Calculations on the (100) surface of YPdGa2Al4 (P4/mmm) (ending in YPdAl2 over Ga2Al2 and, on the other side, ending in Ga2Al2 over YPdAl2) with r2SCAN yield an average surface energy of 1.23 J m⁻² and a mean direction-averaged surface stress (tensile positive) of 2.5 N/m. With r2SCAN, we obtain for the (101) surface of Sr2CuOsO6 (I4/m) (ending in O over Sr and, on the other side, ending in Cu over O) an average surface energy of 0.84 J m⁻² and a mean direction-averaged surface stress (tensile positive) of -1.4 N/m. Calculations on a (100)-oriented Cu2Mg(PO4)2 surface (P1) (top layer half a plane of Cu, then O, O and Mg and, on the other side, top layer half a plane of Cu, then O, O and Cu) with r2SCAN yield an average surface energy of 0.72 J m⁻², an energy separation of unfilled surface states below the conduction-band bottom of 0.67 eV and a mean direction-averaged surface stress (tensile positive) of -0.3 N/m. Calculations on a (110)-oriented Cu2ZnSnTe2Se2 surface (C2) (top layer half a plane of Zn, then Se and, on the other side, top layer half a plane of Zn, then Te) with r2SCAN+rVV10 yield an average surface energy of 0.60 J m⁻² and a mean direction-averaged surface stress (tensile positive) of -0.1 N/m. With r2SCAN, we obtain for a (110)-oriented LiCa2C3H surface (P4/mbm) (top layer Li2H2, then Ca and, on the other side, top layer Ca, then C) an average surface energy of 1.34 J m⁻² and a mean direction-averaged surface stress (tensile positive) of 0.5 N/m. With r2SCAN+rVV10, we obtain for a (001)-oriented AgCdGaTe3 surface (Cm) (top layer Te, then Cd and, on the other side, top layer Ag, then Te) an average surface energy of 0.48 J m⁻² and a mean direction-averaged surface stress (tensile positive) of 0.0 N/m. With r2SCAN, we obtain for a (001)-oriented Zr4N surface (Cmce) (top layer Zr, then 2 Zr and, on the other side, top layer N, then Zr) an average surface energy of 2.05 J m⁻² and a mean direction-averaged surface stress (tensile positive) of 0.9 N/m. Calculations on a (001)-oriented LaRh2Bi2 surface (P21/m) (top layer half a plane of La, then Bi and, on the other side, top layer half a plane of La, then Rh) with r2SCAN yield an average surface energy of 1.02 J m⁻² and a mean direction-averaged surface stress (tensile positive) of 0.4 N/m.